| formula | space group | theory | cell volume [Å³] | number of formula units Z |
|---|---|---|---|---|
| BaSrHfZrO6 | P2_1 | r2SCAN | 285.6 | 2 |